Calculated properties

Ca3Cr3N5 (space group P-1, #2)
functional: DFT (r2SCAN)
vib. entropy (50 K): 12 J/(mol K)
vib. entropy (100 K): 52 J/(mol K)
vib. entropy (200 K): 145 J/(mol K)
vib. entropy (298 K): 224 J/(mol K)
vib. entropy (600 K): 394 J/(mol K)
vib. entropy (1000 K): 528 J/(mol K)

TiNb3W3Al (space group R3, #146), [11-20] axis strained uniaxially by +0.75%
functional: PBEsol+DMFT
electronic specific heat coefficient Cel/T: 9.056 mJ/(mol K²)